First-principles data

Within r²SCAN+rVV10, Sr2Ca3As4 (space group P21/c) is found to have a splitting of the top two valence bands of 0.00 eV.